Ge5STe4 (R-3m, #166) was studied in MS2 (remark: doubtful: the gap is so narrow that the bands may be crossed or inverted), where its computed energy gap equals 0.1 eV. Within r2SCAN with HSE06 band edges, Li_Sr in strontium magnesium tetrafluoride (Cmc2_1, #36) (remark: further charges may be stable) is found to have a zero-phonon energy for electron capture at a centre of charge 0 of 6.42 eV, a relaxation energy E_rel (electron capture, initial charge 0) of 3.09 eV, a mean phonon energy Eph for capture of an electron by the 0 charge state of 53 meV, a S (Huang–Rhys, lower bound) for e⁻ capture at q = 0 of 58.6, a classical activation energy for non-radiative electron capture by a centre of charge 0 of 0.90 eV and a peak photon energy emitted if electron capture by the 0 charge state is radiative of 3.34 eV. AuLa2Rh2 (P4/mbm, #127) was studied in r2SCAN meta-GGA, where its mean imaginary dielectric constant ε₂ due to interband transitions at wavelengths of 800 to 2500 nm equals 30. Ge2Na4PbS6 (C2, #5) was studied in r2SCAN shifted to the HSE06 gap with spin–orbit coupling, where its static refractive index n(0) equals 2.33, its high-frequency dielectric constant equals 5.42, its n(589 nm) equals 2.50, its long-wavelength Δn equals 0.076, its Δn at 589 nm equals 0.066 and its threshold energy for direct absorption of 1 per micrometer equals 2.74 eV. CdC2H3PO3·H2O (Pmn2_1, #31) was studied in r2SCAN+rVV10, where its elastic stiffness C11 equals 62.3 GPa, its elastic stiffness C12 equals 3.0 GPa, its elastic stiffness C13 equals 14.4 GPa, its elastic stiffness C22 equals 24.9 GPa, its elastic stiffness C23 equals 6.5 GPa and its elastic stiffness C33 equals 73.7 GPa. Ag5Ga4 (I4/mmm, #139) was studied in DFT (PBEsol), where its DOS within ~0.2 eV of EF equals 0.296 states/eV per atom. Within r2SCAN+DMFT at 600 K with a fixed double counting, Co5Ga4Mn (P4/mmm, #123) is found to have a relative change in resistivity for a tenfold reduction in the assumed scattering rate of 45 %, a DMFT power factor in the paramagnetic state at 600 K of 4.5 μW/(cm K²) and a paramagnetic DMFT electronic thermal conductivity at 600 K of 16.2 W m⁻¹ K⁻¹. AlF6MnTl (Imma, #74) was studied in r2SCAN+U shifted to the HSE06 gap, where its static refractive index n(0) equals 1.56, its high-frequency dielectric constant equals 2.43, its n(589 nm) equals 1.58, its long-wavelength Δn equals 0.010, its Δn at 589 nm equals 0.012 and its Abbe number equals 48. In5Pd6Ti (Cmmm, #65) was studied in r2SCAN meta-GGA, where its CIELAB lightness L* equals 82, its CIE a* equals -1, its CIE 1976 b* coordinate equals 10 and its metric chroma C*ab equals 10. Ce6TiSi2S14 (P3) was studied in r2SCAN shifted to the HSE06 gap, where its static refractive index n(0) equals 2.70, its high-frequency dielectric constant equals 7.31, its n(589 nm) equals 2.57, its long-wavelength Δn equals 0.073, its Δn at 589 nm equals 0.110 and its threshold energy for direct absorption of 1 per micrometer equals 1.24 eV. Neutral Va_Al in Al45V7 (C2/m, #12) (Al-rich chemical potentials, position 8j, (x, y, z) = (0.07, 0.32, 0.99)) was studied in r2SCAN meta-GGA, where its formation enthalpy equals 1.1 eV. Within mBEEF, C4MoTi4W (Pm, #6) (biaxial ε∥ = +1.5%, (001) plane) is found to have a DOS within ~0.2 eV of EF of 0.316 states/eV per atom.